First-principles data

[PBE] La2MgMnO6 (No. 14): unit cell volume (20 atoms) = 239.6 Å³
[PBEsol] BaNbO8P2 (No. 12): unit cell volume = 346.6 Å³, number of atoms in the cell = 24
[PET-MAD-S 1.6 (machine-learned potential)] La4S3Sb (No. 47): unit cell volume (Z = 1) = 222.0 Å³
[r2SCAN] Bi15Mg32O72Ta (No. 143): unit cell volume = 1373 Å³, number of formula units Z = 1
[PBEsol] CuPt8 (No. 139): unit cell volume = 264.0 Å³, number of atoms in the cell = 18
[PBEsol] S5Se3Sn4 (No. 8): unit cell volume = 584.7 Å³, number of formula units Z = 2
[PBEsol] Mo3Cu (Cmmm): unit cell volume (8 atoms) = 115.7 Å³
[HSE06] GeO5SrZr (No. 15): unit cell volume = 452.8 Å³, number of atoms in the cell = 32